Calculated properties

compound	space group	functional	result
CaZnInBr5	C2/c, #15	r²SCAN+rVV10	E_hull 34 meV/atom; atomization energy per atom 3.14 eV/atom; density 3.94 g/cc
C13H15CuN3O6S	P-1	r²SCAN+rVV10	E_hull 196 meV/atom; atomization energy per atom 4.84 eV/atom; density 1.90 g/cc
K3FeV2O8	P-3m1, #164	r²SCAN+U	E_hull 0.0 meV/atom; density 3.28 g/cc
Cd2(PO4)F	C2/c, #15	r2SCAN	E_hull 0.0 meV/atom; atomization energy per atom 4.38 eV/atom; density 5.33 g/cc